First-principles data

We ran r2SCAN+rVV10 with HSE06 band edges on a rutile-type IrO2(100)/GaSe(0001) [P63/mmc] Schottky contact, coincidence cell 2 (remark: this method failed a lab check: a barrier's change between two metals on one substrate) and found that its barrier height Φ_Bn is 1.04 eV and its barrier height Φ_Bp is 0.758 eV.
When the lithium niobium tungsten oxide LiNbWO6 (R3) is calculated with DFT-r2SCAN, the heat of formation is -2.6 eV atom⁻¹.
We ran DFT-r2SCAN on CsK2Ho(PO4)2 (P-3m1) and found that its electron effective mass is 0.48 m₀.
We ran DFT-r2SCAN on ordered Sr0.75Ca0.25O (Pm-3m) and found that its elastic constant C11 is 192 GPa, its elastic constant C12 is 51.0 GPa and its elastic constant C44 is 59.4 GPa.
When electron carriers in Ag2PbGeS4 (Ama2) is calculated with r2SCAN + spin-orbit coupling (remark: The undoped crystal's own electrons and holes change the coefficient by 10 μV/K or more up to 10¹⁸ per cm³ at 900 K, and the second set's often at heavier doping and lower temperature too. Those values hang on the gap, and on giving electrons and holes the same relaxation time. r2SCAN usually makes a gap too narrow), the S at carrier concentration 1e+18 cm⁻³ and T = 600 K is -661 μV/K, the S at carrier concentration 1e+19 cm⁻³ and T = 600 K is -463 μV/K, the S at carrier concentration 1e+20 cm⁻³ and T = 600 K is -270 μV/K and the S at carrier concentration 1e+21 cm⁻³ and T = 600 K is -98 μV/K.
When the magnesium vanadium oxide MgVO3 (Cmcm) is calculated with r2SCAN+U, the compression modulus is 120 GPa.
We ran DFT-r2SCAN on the lutetium ruthenium oxide Lu6RuO12 (R-3) and found that its vibrational Helmholtz energy A_vib at 50 K is 58 meV atom⁻¹, its vibrational Helmholtz energy A_vib at 100 K is 56 meV atom⁻¹, its vibrational Helmholtz energy A_vib at 200 K is 45 meV atom⁻¹, its vibrational Helmholtz energy A_vib at 298 K is 26 meV atom⁻¹, its vibrational Helmholtz energy A_vib at 600 K is -70 meV atom⁻¹ and its vibrational Helmholtz energy A_vib at 1000 K is -254 meV atom⁻¹.
When the Y-Mg-Ga-Sn compound YMgGaSn (Pmmm) is calculated with DFT-r2SCAN, the imaginary part of the interband dielectric function at 3 eV is 11 and the imaginary part of the interband dielectric function at 5 eV is 8.4.